- trigonal MgBe2N2(0001)/hexagonal ZnO(11-20) junction: r2SCAN+rVV10 work of separation W_sep 1.72 J m⁻², shortest interatomic distance across the interface 1.65 Å, interface dipole Δ -0.428 eV